rutile CrO₂ by r2SCAN+U, harmonic, at constant volume -> vibrational heat capacity C_v at 298 K from r2SCAN+U harmonic phonons 53.1 J/(mol K)
KVO₃ [Pbcm, No. 57], element: V by r2SCAN+U, harmonic, at constant volume -> vibrational heat capacity C_v at 298 K from r2SCAN+U harmonic phonons 95.5 J/(mol K)
Cu₆CoO₈Cl [Fm3̄m, No. 225], element: Co by r2SCAN+U, harmonic, at constant volume -> vibrational heat capacity C_v at 298 K from r2SCAN+U harmonic phonons 314 J/(mol K)
VBO₄ [P2/c, No. 13] by r2SCAN+U, harmonic, at constant volume -> vibrational heat capacity C_v at 298 K from r2SCAN+U harmonic phonons 90.6 J/(mol K)
Ni₄(PO₄)₃ [P2₁/c, No. 14] by r2SCAN+U, harmonic, at constant volume -> vibrational heat capacity C_v at 298 K from r2SCAN+U harmonic phonons 319 J/(mol K)
Li₄WO₅ [P1̄, No. 2] by r2SCAN+U, harmonic, at constant volume -> vibrational heat capacity C_v at 298 K from r2SCAN+U harmonic phonons 184 J/(mol K)
Cd3MnO4 [I4/mmm], element: O by r2SCAN+U, harmonic, at constant volume -> vibrational heat capacity C_v at 298 K from r2SCAN+U harmonic phonons 176.0 J/(mol K)
zircon-type LuVO₄, element: V by r2SCAN+U, harmonic, at constant volume -> vibrational heat capacity C_v at 298 K from r2SCAN+U harmonic phonons 111.0 J/(mol K)
RbNaMo2O4 [R-3m] by harmonic phonons (r2SCAN+U, with PBEsol+U's Born charges) -> vibrational heat capacity C_v at 298 K from r2SCAN+U harmonic phonons 164.0 J/(mol K)
YVO4 [I41/amd], element: V by r2SCAN+U, harmonic, at constant volume -> vibrational heat capacity C_v at 298 K from r2SCAN+U harmonic phonons 110.4 J/(mol K); vs experimental value: heat capacity = 115 J/(mol K) (zircon, 298 K)
LaCuO₃ [Pnma, No. 62] by r2SCAN+U, harmonic, at constant volume -> vibrational heat capacity C_v at 298 K from r2SCAN+U harmonic phonons 101.0 J/(mol K)
rhombohedral CuFeO₂ by harmonic phonons (r2SCAN+U, with PBEsol+U's Born charges) -> vibrational heat capacity C_v at 298 K from r2SCAN+U harmonic phonons 78.8 J/(mol K); vs experimental value: heat capacity = 19.13 cal/(mol K) (298 K)
Li₂VO₂ [P3̄m1, No. 164] by harmonic phonons (r2SCAN+U, with PBEsol+U's Born charges) -> vibrational heat capacity C_v at 298 K from r2SCAN+U harmonic phonons 89.0 J/(mol K), harmonic C_V per unit volume at 298 K from r2SCAN with a Hubbard U correction 3.39 MJ/(m³·K)
Li2TiO3 [Imm2] by r2SCAN+U, harmonic, at constant volume -> vibrational heat capacity C_v at 298 K from r2SCAN+U harmonic phonons 109.8 J/(mol K); vs experimental value: Li2TiO3 (C2/c): heat capacity = 26.54 cal/(mol K) (298 K)
NaCuO₂ [C2/m, No. 12] by r2SCAN+U, harmonic, at constant volume -> vibrational heat capacity C_v at 298 K from r2SCAN+U harmonic phonons 77.6 J/(mol K)
WO₃ [Pnma, No. 62] by r2SCAN+U+rVV10, harmonic, at constant volume -> vibrational heat capacity C_v at 298 K from r2SCAN+U harmonic phonons 72.4 J/(mol K); vs experimental value: WO3 (P21/c): heat capacity = 73.8 J/(mol K) (298 K)